Simulation summary

PBEsol gives TiAl [Pmma] a unit cell volume of 127.6 Å³ and a number of formula units Z of 4.
PBE predicts that Cs1 Ga3 [I-4m2, no. 119] has a cell volume (Z = 6) of 659.6 Å³.
MACE-MPA-0 (machine-learned potential) gives Ag1 In2 Sc3 Se8 [R3m, no. 160] a cell volume (hexagonal axes, Z = 3) of 1105 Å³.
SevenNet-l3i5+D3(BJ) (machine-learned potential) gives S3 Sb2 [P2_1/m, no. 11] a conventional cell volume of 241.7 Å³, a number of formula units Z of 2 and a volume per atom of 24.17 Å³.